PtAgCu2 (I4/mmm) / r2SCAN+D3(BJ) / conventional cell volume (8 atoms) 108.3 Å³
HfNbCAl (P6_3mc) / DFT-LDA / volume of the unit cell (8 atoms) 119.3 Å³ / volume per atom 14.91 Å³
L12 SnNi3 (Pm-3m) / PET-OMat-S (machine-learned potential) / unit-cell volume (4 atoms) 51.61 Å³
alpha-La2S3 / MACE-MPA-0 (machine-learned potential) / volume of the unit cell (20 atoms) 502.4 Å³ / volume per atom 25.12 Å³
chalcopyrite AgInSe2 / DFT (PBEsol) / volume of the conventional unit cell 437.0 Å³ / number of atoms in the cell 16
Au3CuSb4 (P2/m) / PBE+D3(BJ) / unit-cell volume (8 atoms) 177.6 Å³
AuInO3 (C2/c) / SevenNet-0 (machine-learned potential) / conventional cell volume 284.4 Å³ / number of formula units Z 4
Rh4Sb4SeS3 (R3) / r2SCAN meta-GGA / unit-cell volume (hexagonal axes) 683.6 Å³ / number of formula units Z 3
CPb3 (P3m1) / DFT (PBEsol) / unit cell volume (12 atoms) 313.1 Å³ / volume per atom 26.09 Å³
HfZrSiGeO8 (Cm) / DFT (PBE) / unit cell volume 289.8 Å³ / number of atoms in the cell 24 / volume per atom 12.07 Å³
Gd5Ga3 (P4/ncc) / r2SCAN meta-GGA / cell volume V 844.8 Å³ / number of atoms in the cell 32 / volume per atom 26.40 Å³
RbCuZrS3 (Cmcm) / vdW-DF3-opt2 / volume of the unit cell (24 atoms) 529.7 Å³
Sn2AlNbO6 (Pmm2) / r2SCAN+rVV10 / unit cell volume (Z = 1) 124.9 Å³ / volume per atom 12.49 Å³
Ru2PtAl3 (Cmmm) / DFT (PBEsol) / conventional cell volume 160.7 Å³ / number of formula units Z 2 / volume per atom 13.39 Å³
Nb3VCr2Co2 (Cmcm) / PET-OMat-S (machine-learned potential) / volume of the unit cell (32 atoms) 450.1 Å³
WC (P6_3mc) / DFT (PBEsol) / unit cell volume 49.56 Å³ / number of formula units Z 2
BaCu2Se2 (Pnma) / HSE06+D3 / unit cell volume (20 atoms) 412.0 Å³
RhAsTe (Pmn2_1) / r2SCAN meta-GGA / volume of the unit cell (6 atoms) 123.6 Å³
In5AlAs6 (P-4m2) / r2SCAN meta-GGA / volume of the unit cell (Z = 1) 329.5 Å³ / volume per atom 27.46 Å³
NpZrO4 (I4_1/amd) / HSE06 hybrid DFT / unit cell volume (24 atoms) 288.7 Å³
Sr2ZnOsO6 double perovskite / r2SCAN meta-GGA / cell volume (20 atoms) 246.8 Å³
FeCu2Ga (P4/mmm) / r2SCAN meta-GGA (remark: doubtful) / unit cell volume (Z = 1) 48.90 Å³
Be2CdSSe2 (Cmc2_1) / DFT (PBEsol) / cell volume V (Z = 4) 454.1 Å³
Ti3Te (Pm-3n) / r2SCAN meta-GGA / cell volume (8 atoms) 139.0 Å³